With r2SCAN+rVV10 with HSE06 band edges, we obtain for a vacant Hg site in HgZn₂Se₃ (Cc) a trap level E_t − E_v (2+/0) of 0.17 eV, a trap depth E_c − E_t (2+/0) of 1.26 eV, a trap level E_t − E_v (0/2-) of 0.35 eV and a trap depth E_c − E_t (0/2-) of 1.08 eV. Calculations on a C-on-Bi substitution in antiperovskite Sr₃BiN with r2SCAN+rVV10 with HSE06 band edges yield a trap level E_t − E_v (1+/0) of 0.08 eV, a trap depth E_c − E_t (1+/0) of 0.84 eV, a trap level E_t − E_v (0/1-) of 0.45 eV and a trap depth E_c − E_t (0/1-) of 0.47 eV. With DFT-HSE06, we obtain for a native Mg interstitial in normal spinel Mg₂TiO₄ (remark: further charges may be stable) a trap level E_t − E_v (2+/1+) of 3.47 eV, a trap depth E_c − E_t (2+/1+) of 2.83 eV, a trap level E_t − E_v (1+/0) of 5.31 eV and a trap depth E_c − E_t (1+/0) of 0.99 eV. With PBE0, we obtain for Ca on Al's site next to S on N's site in wurtzite AlN (P63mc) (remark: at or just beyond a band edge in HSE06) a trap level E_t − E_v (0/1-) of 6.00 eV and a trap depth E_c − E_t (0/1-) of 0.32 eV. Calculations on a vacant S site in CuZn₃InS₅ (P1) (1a position with (x, y, z) = (0.37, 0.2, 0.4)) with DD-RSH-CAM (remark: further charges may be stable) yield a trap level E_t − E_v (2+/0) of 1.45 eV and a trap depth E_c − E_t (2+/0) of 1.44 eV. Calculations on a Mg-on-In substitution in InGa₇As₈ (F4̄3m) with DFT-HSE06 yield a trap level E_t − E_v (0/1-) of 0.03 eV and a trap depth E_c − E_t (0/1-) of 1.02 eV. Calculations on a defect pair of a Ge-on-La substitution and a N-on-O substitution in A-La₂O₃ with PBE0 (remark: the host may rearrange around Ge_La–N_O(-2)) yield a trap level E_t − E_v (0/2-) of 4.04 eV. With r2SCAN+rVV10 with HSE06 band edges, we obtain for the H interstitial in BaAs₂ (Pc) (remark: further charges may be stable) a trap level E_t − E_v (1+/1-) of 0.74 eV and a trap depth E_c − E_t (1+/1-) of 0.08 eV. With DD-RSH-CAM, we obtain for a vacant Si site in Ge₃Si₁₃ (P1) (1a position with (x, y, z) = (0.5, 0.56, 0.81)) (remark: further charges may be stable) a trap level E_t − E_v (1+/0) of 0.33 eV, a trap depth E_c − E_t (1+/0) of 0.71 eV, a trap level E_t − E_v (0/1-) of 0.68 eV and a trap depth E_c − E_t (0/1-) of 0.36 eV. With r2SCAN with HSE06 band edges, we obtain for F on S's site in Ag2CdSiSe2S2 (C2) a trap level E_t − E_v (1+/1-) of 1.26 eV and a trap depth E_c − E_t (1+/1-) of 0.46 eV. Calculations on a vanadium-on-Ta substitution in Ta₂O₃(TeO₃)₂ (P2₁/c) (Wyckoff position 4e at (0.37, 0.0, 0.6)) with DFT-HSE06 yield a trap level E_t − E_v (3+/2+) of 0.89 eV, a trap depth E_c − E_t (3+/2+) of 3.78 eV, a trap level E_t − E_v (2+/0) of 0.95 eV, a trap depth E_c − E_t (2+/0) of 3.73 eV, a trap level E_t − E_v (0/1-) of 2.28 eV and a trap depth E_c − E_t (0/1-) of 2.40 eV. Calculations on an O-on-As substitution in chalcopyrite GaAlAs₂ (I4̄2d) with DFT-HSE06 yield a trap level E_t − E_v (1+/1-) of 1.22 eV and a trap depth E_c − E_t (1+/1-) of 0.86 eV. With DFT-r2SCAN, we obtain for a defect pair of a N-on-O substitution and a Si-on-Hf substitution in monoclinic HfO₂ a trap level E_t − E_v (3+/2+) of 1.23 eV and a trap level E_t − E_v (2+/1-) of 1.37 eV. Calculations on a native O interstitial in MgSe₂O₅ (Pbcn) with DFT-HSE06 (remark: further charges may be stable) yield a trap level E_t − E_v (0/2-) of 2.35 eV and a trap depth E_c − E_t (0/2-) of 2.05 eV. With r2SCAN with HSE06 band edges, we obtain for a native O interstitial in alpha-ZnP₂O₆ (C2/c) (remark: further charges may be stable) a trap level E_t − E_v (2+/1+) of 0.25 eV, a trap depth E_c − E_t (2+/1+) of 6.83 eV, a trap level E_t − E_v (1+/0) of 1.94 eV, a trap depth E_c − E_t (1+/0) of 5.14 eV, a trap level E_t − E_v (0/2-) of 3.27 eV and a trap depth E_c − E_t (0/2-) of 3.81 eV. With DFT-HSE06, we obtain for a vacant P site in Ba₅P₂O₂ (Ima2) (remark: further charges may be stable) a trap level E_t − E_v (3+/2+) of 0.09 eV, a trap depth E_c − E_t (3+/2+) of 1.78 eV, a trap level E_t − E_v (2+/1+) of 0.94 eV, a trap depth E_c − E_t (2+/1+) of 0.93 eV, a trap level E_t − E_v (1+/0) of 1.61 eV and a trap depth E_c − E_t (1+/0) of 0.26 eV. With PBE0, we obtain for a defect pair of a Si-on-Y substitution and a Si-on-Y substitution in C-type Y₂O₃ (remark: the host may rearrange around Si_Y–Si_Y(0); the host may rearrange around Si_Y–Si_Y(-2)) a trap level E_t − E_v (0/2-) of 5.26 eV. Calculations on a Cd-on-Se antisite defect in CdBeSe₂ (Pna2₁) (4a position with (x, y, z) = (0.05, 0.6, 0.66)) with r2SCAN with HSE06 band edges yield a trap level E_t − E_v (2+/1+) of 1.58 eV, a trap depth E_c − E_t (2+/1+) of 1.24 eV, a trap level E_t − E_v (1+/0) of 1.91 eV, a trap depth E_c − E_t (1+/0) of 0.90 eV, a trap level E_t − E_v (0/1-) of 2.50 eV and a trap depth E_c − E_t (0/1-) of 0.32 eV. Calculations on Cl on O's site in γ-TeO2 (P212121) (site 4a at 0.17 0.25 0.22) with DFT-HSE06 yield a trap level E_t − E_v (1+/0) of 2.98 eV, a trap depth E_c − E_t (1+/0) of 1.27 eV, a trap level E_t − E_v (0/1-) of 3.11 eV and a trap depth E_c − E_t (0/1-) of 1.14 eV. Calculations on Cl on O's site next to Zn on Ga's site in β-Ga2O3 (C2/m) with DFT-r2SCAN yield a trap level E_t − E_v (1+/0) of -0.04 eV. Calculations on a native N interstitial in wurtzite-derived Zn₃WN₄ with r2SCAN with HSE06 band edges (remark: further charges may be stable) yield a trap level E_t − E_v (0/1-) of 2.53 eV, a trap depth E_c − E_t (0/1-) of 1.31 eV and a trap level E_t − E_v (1-/3-) of 3.75 eV. Calculations on a vacant Hg site in aktashite (Cu₆Hg₃As₄S₁₂) with r2SCAN with HSE06 band edges yield a trap level E_t − E_v (0/1-) of 0.04 eV, a trap depth E_c − E_t (0/1-) of 1.21 eV, a trap level E_t − E_v (1-/2-) of 0.16 eV and a trap depth E_c − E_t (1-/2-) of 1.09 eV. Calculations on Be vacancy in BeP2 (C2/c) (site 8f at 0.08 0.19 0.08) with r2SCAN with HSE06 band edges (remark: further charges may be stable) yield a trap level E_t − E_v (1-/2-) of 1.47 eV and a trap depth E_c − E_t (1-/2-) of 0.08 eV. With r2SCAN with HSE06 band edges, we obtain for a native Al interstitial in GaAl₃P₄ (P4̄3m) (remark: further charges may be stable) a trap level E_t − E_v (1+/0) of 2.15 eV and a trap depth E_c − E_t (1+/0) of 0.16 eV.